formula	space group	system	functional	remark	result
Al$_3$PtLa$_3$Ge$_2$	P-62m	-	r²SCAN	-	imaginary part of the interband dielectric function at 0.5 eV 18; imaginary part of the interband dielectric function at 0.75 eV 8.1; imaginary part of the interband dielectric function at 1 eV 18; imaginary part of the interband dielectric function at 1.25 eV 30; imaginary part of the interband dielectric function at 1.5 eV 22; imaginary part of the interband dielectric function at 2 eV 24
Al$_9$Co$_2$Sr	P6/mmm	Sn at infinite dilution	r²SCAN	it replaces Al; with a chemical potential of -0.35 eV for the replaced atom	solution enthalpy referenced to the pure solute element 0.02 eV
Ag$_2$PtNi	P4mm	-	r²SCAN	-	mean Bader atomic volume of nickel 11.0 Å^3; mean Bader atomic volume of platinum 17.3 Å^3; mean Bader atomic volume of silver 16.1 Å^3
Li4CaO	P3m1	-	r²SCAN	-	theoretical density 1.16 g/cc; signed distance to the hull of all other phases (positive above) 74 meV/atom; atomization energy per atom 2.87 eV/atom; density of states at the Fermi level 0.33 per eV per atom
TiIn$_2$CdO$_6$	R3	-	r²SCAN	-	energy spacing of the two uppermost valence bands 0.00 eV
Sn$_2$HgMgAs$_4$	I-4	-	r²SCAN	without LO-TO splitting	ω$_{max}$(Γ) 287 1/cm
Ba$_3$OTe$_2$	Pnma	for T = 300 K	r²SCAN+rVV10	-	heat-carrier mean free path (median) 16 nm; median velocity of the phonons responsible for heat conduction 1.5 km s⁻¹; median lifetime of the phonons responsible for heat conduction 11 ps
Gd(SH)3	P63/m	-	r²SCAN	-	site-projected magnetic moment of Gd 7.00 μ_B
AlZnPtCo	F-43m	-	r²SCAN	-	bulk modulus 173 GPa
CuNi$_8$Ca$_3$	R-3m	-	r²SCAN	-	computed VBM–CBM gap 0.00 eV
CdMgS$_2$	Pna2$_1$	(100) surface, 10.6 Å thick	MS-PBEl	-	surface IP 6.24 eV
Mg$_4$Hg$_2$SeTe$_5$	P3m1	uniaxially strained by +1.6% along [11-20]	PET-OMat-S (machine-learned potential)	-	lowest optical phonon frequency at Γ (imaginary shown as negative) 15.80 1/cm
Ca2MgHgAs4	I-4m2	-	GGA-PBEsol	-	density of states N(E) averaged over approximately E$_F$ ± 0.2 eV 0.183 states/eV per atom
Cr$_2$MnSbO$_8$	Cmmm	-	r²SCAN+U	-	imaginary part of the interband dielectric function at 0.5 eV 9.6; imaginary part of the interband dielectric function at 0.75 eV 4.2; imaginary part of the interband dielectric function at 1 eV 2.7; imaginary part of the interband dielectric function at 1.25 eV 1.8; imaginary part of the interband dielectric function at 1.5 eV 1.2; imaginary part of the interband dielectric function at 2 eV 0.74
Na3TiF6	P21/c	-	r²SCAN+U	-	electric field gradient (EFG) V$_{zz}$ at titanium nuclei 8.29 ×10²¹ V/m²; electric field gradient asymmetry η at the titanium nucleus 0.19; absolute value of the nuclear quadrupole coupling constant of titanium 49.5 MHz; highest-frequency Ti NQR line 10.6 MHz
La2Ru2Zn2C	C2/m	-	r²SCAN	-	La 5d projected DOS at the Fermi level (states/eV per La atom) 0.65; La 4f projected DOS at the Fermi level (states/eV per La atom) 0.090; Ru 4d projected DOS at the Fermi level (states/eV per Ru atom) 0.68; Zn 3d projected DOS at the Fermi level (states/eV per Zn atom) 0.015; C 2p projected DOS at the Fermi level (states/eV per C atom) 0.24
WMg$_3$N$_4$	Pmn2$_1$	-	r²SCAN	-	rms atomic displacement of magnesium per Cartesian direction at 0 K 0.050 Å; rms atomic displacement of tungsten per Cartesian direction at 0 K 0.026 Å; rms atomic displacement of nitrogen per Cartesian direction at 0 K 0.052 Å
ZnSnSbAs	R3m	-	r²SCAN+rVV10	-	formation energy relative to the convex hull 40 meV/atom; atomization energy per atom 2.88 eV/atom; theoretical density 5.67 g/cc; formation energy with SOC -0.125 eV/atom
Sn$_2$CuPd$_9$	P4/mmm	-	r²SCAN	-	Drude plasma energy ħΩ_p 3.59 eV; root mean square (RMS) electron velocity on the Fermi surface 2.95 ×10⁵ m/s; ρλ 13.4 ×10⁻¹⁶ Ω m²; ħω_p,min 3.58 eV; maximum Drude plasma frequency 3.61 eV; figure of merit ρλ along the optimal transport axis 12.0 ×10⁻¹⁶ Ω m²
SnF$_3$(111) (Fm-3m)/SrAu$_2$O$_4$(100) (I4$_1$/a) junction	-	-	r²SCAN+rVV10	-	work of separation W$_{sep}$ 1.63 J/m²; shortest interatomic distance across the interface 2.02 Å; interface dipole potential 0.0866 eV
Al$_2$MgS$_4$	R-3m	Al vacancy defect (VAl), in the growth environment that most promotes this defect	r²SCAN+rVV10 with HSE06 band edges	further charges may be stable	formation energy with the Fermi level at midgap 1.46 eV
Bi$_3$YPbSi$_3$O$_{13}$	P6$_3$	-	r²SCAN	-	V/N 13.8 Å^3/atom
RbNaIn4	P6/mmm	-	r²SCAN	-	n(Rb 4p) per atom summed over filled states 6.0; occupied Rb 4p band centre relative to E$_F$ -12.55 eV; n(In 5s) per atom summed over filled states 1.2; occupied In 5s band centre relative to E$_F$ -5.65 eV; n(In 5p) per atom summed over filled states 2.2; occupied In 5p band centre relative to E$_F$ -2.44 eV
WZnO$_4$	P2/c	O vacancy defect (VO), Wyckoff position 4g (0.28, 0.39, 0.06)	HSE	further charges may be stable	charge-state transition level (2+/+) referenced to the VBM 3.20 eV; charge-state transition level (2+/+) under the CBM 1.19 eV; charge-state transition level (+/0) referenced to the VBM 3.47 eV; charge-state transition level (+/0) under the CBM 0.92 eV; charge-state transition level (0/2-) referenced to the VBM 4.11 eV; charge-state transition level (0/2-) under the CBM 0.28 eV
MoWSe$_2$S$_2$	P-6m2	Re-for-W substitution (ReW), in the growth environment that most promotes this defect	r²SCAN+rVV10 with HSE06 band edges	-	E$_{form}$ at the VBM (q = +1) 0.32 eV; E$_{form}$ at the VBM (q = 0) 1.13 eV; E$_{form}$ at the VBM (q = -1) 2.68 eV
Ga$_3$AuSc$_4$	P4/mmm	-	r²SCAN	-	imaginary part of the interband dielectric function at 3 eV 13; imaginary part of the interband dielectric function at 5 eV 8.8
CsRb3Ag2Sb2	Pm	-	r²SCAN+rVV10	-	K/G 2.50; longitudinal sound velocity 2.46 km s⁻¹; transverse speed of sound 1.25 km s⁻¹; average speed of sound 1.41 km s⁻¹; Debye temperature θ$_D$ 125 K; minimum lattice contribution to the thermal conductivity 0.24 W/(m·K)
Y2CF2	P-3m1	-	r²SCAN	-	bandgap pressure coefficient α$_P$ -0.5 meV/GPa; computed dE_g/d ln V 0.06 eV; computed logarithmic volume derivative of the minimum direct bandgap 0.44 eV; B 124 GPa
Co$_3$CdGe$_2$	P6/mmm	-	GGA-PBEsol	-	lowest optical phonon frequency at Γ (imaginary shown as negative) 54.57 1/cm
IrMoNb$_{14}$	P4/mmm	-	r²SCAN	-	elastic tensor component C$_{11}$ 307 GPa; elastic tensor component C$_{12}$ 139 GPa; elastic tensor component C$_{13}$ 138 GPa; elastic tensor component C$_{33}$ 298 GPa; elastic tensor component C$_{44}$ 42.4 GPa; elastic tensor component C$_{66}$ 37.5 GPa
Bi$_2$NiGd	P4/nmm	-	MGGAC	-	density of states N(E) averaged over approximately E$_F$ ± 0.2 eV 0.586 states/eV per atom; spin polarization around the Fermi energy -9.96 %; largest local spin magnetic moment μ$_{spin}$ 6.870 μ_B
C$_{11}$H$_{16}$N$_2$O$_3$	P-1	-	r²SCAN+rVV10	-	n(C 2p) per atom summed over filled states 2.7; carbon 2p band centre (filled states only, valence band top at zero) -4.53 eV; n(H 1s) per atom summed over filled states 0.7; hydrogen 1s band centre (filled states only, valence band top at zero) -4.79 eV; n(O 2p) per atom summed over filled states 4.6; oxygen 2p band centre (filled states only, valence band top at zero) -3.20 eV